Calculated properties

r2SCAN run on Sc-Co-Ni compound Sc2Co2Ni15 (R-3m, #166) finished: magnetic moment per formula unit = 11.14 μB
r2SCAN+rVV10 run on Ca2GaSbO6 (P21/c, #14) finished: net magnetic moment = 0.00 μB per formula unit
r2SCAN+D4 run on Rh-V-Sn compound Rh2VSn (I4/mmm, #139) (remark: in its own antiferromagnetic order) finished: total magnetic moment per formula unit = 0.00 μB
r2SCAN run on rubidium zinc antimonide RbZnSb2 (P21/c, #14) finished: total magnetic moment = 0.00 μB/formula unit